Zn2TiON2 (Cmc21) / r2SCAN / principal EFG component Vzz at the Zn site 10.7 ×10²¹ V/m² / asymmetry parameter of the electric field gradient at Zn 0.06 / magnitude of CQ(Zn) 31.5 MHz / position of the highest-frequency peak in the zinc NQR spectrum 9.45 MHz / principal EFG component Vzz at the Ti site -3.56 ×10²¹ V/m² / asymmetry parameter of the electric field gradient at Ti 0.62
Sc2PdZn3 (Fmmm) / r2SCAN / principal EFG component Vzz at the Pd site 13.6 ×10²¹ V/m² / asymmetry parameter of the electric field gradient at Pd 0.04 / magnitude of CQ(Pd) 216 MHz / position of the highest-frequency peak in the palladium NQR spectrum 64.9 MHz
Sc2FePt9 (P4/mmm) / r2SCAN / principal EFG component Vzz at the Sc site 0.01 ×10²¹ V/m² / principal EFG component Vzz at the Fe site -0.47 ×10²¹ V/m² / asymmetry parameter of the electric field gradient at Fe 0.00
FrRaNbSe4 (P21/m) / r2SCAN+rVV10 / principal EFG component Vzz at the Fr site 7.28 ×10²¹ V/m² / asymmetry parameter of the electric field gradient at Fr 0.53 / principal EFG component Vzz at the Ra site -14.5 ×10²¹ V/m² / asymmetry parameter of the electric field gradient at Ra 0.90 / principal EFG component Vzz at the Nb site -3.31 ×10²¹ V/m² / asymmetry parameter of the electric field gradient at Nb 0.37
Ta2NbRu (P4/mmm) / r2SCAN / principal EFG component Vzz at the Ta site 5.97 ×10²¹ V/m² / asymmetry parameter of the electric field gradient at Ta 0.14 / magnitude of CQ(Ta) 457 MHz / position of the highest-frequency peak in the tantalum NQR spectrum 97.8 MHz / principal EFG component Vzz at the Nb site -6.39 ×10²¹ V/m² / asymmetry parameter of the electric field gradient at Nb 0.00
K2NpO2Br4 (C2/m) / r2SCAN+U / principal EFG component Vzz at the K site 0.36 ×10²¹ V/m² / asymmetry parameter of the electric field gradient at K 0.62 / magnitude of CQ(K) 0.530 MHz / position of the highest-frequency peak in the potassium NQR spectrum 0.282 MHz / principal EFG component Vzz at the O site 1.40 ×10²¹ V/m² / asymmetry parameter of the electric field gradient at O 0.07
RbInSnCl6 (P312) / r2SCAN+rVV10 / principal EFG component Vzz at the Rb site -0.72 ×10²¹ V/m² / asymmetry parameter of the electric field gradient at Rb 0.00 / magnitude of CQ(Rb) 2.33 MHz / position of the highest-frequency peak in the rubidium NQR spectrum 1.16 MHz / principal EFG component Vzz at the In site -0.145 ×10²¹ V/m² / asymmetry parameter of the electric field gradient at In 0.00
SrZr2Se4 (Cmcm) / r2SCAN+rVV10 / principal EFG component Vzz at the Sr site 4.69 ×10²¹ V/m² / asymmetry parameter of the electric field gradient at Sr 0.51 / magnitude of CQ(Sr) 34.6 MHz / position of the highest-frequency peak in the strontium NQR spectrum 5.65 MHz / principal EFG component Vzz at the Zr site -3.09 ×10²¹ V/m² / asymmetry parameter of the electric field gradient at Zr 0.65